crystal	space group	theory	remark	result
PbSbO2I	I4mm	HSE06+D3	-	conventional cell volume 202.6 Å³; number of atoms in the cell 10; volume per atom 20.26 Å³
Mn1 Sn4	#69	HSE06	-	cell volume V (20 atoms) 523.5 Å³
HfTiPd6	P4/mmm	r2SCAN	-	volume of the conventional unit cell 244.3 Å³; number of formula units Z 2
ordered Hf$_{0.5}$Zr$_{0.5}$O$_{2}$	#50	WC	-	cell volume 132.1 Å³; number of atoms in the cell 12
Co1 Pd5	#123	PET-OMat-S (machine-learned potential)	not the ground state	unit cell volume (6 atoms) 87.85 Å³; volume per atom 14.64 Å³
C1 Ga2 La1 Mo2	#123	HSE12s	-	unit-cell volume (Z = 1) 102.5 Å³
α-nitrate of potash	#62	HSE06+D3	-	unit cell volume (20 atoms) 309.0 Å³
half-Heusler yttrium platinum antimonide	-	HSEsol	-	volume of the conventional unit cell (12 atoms) 275.9 Å³; volume per atom 22.99 Å³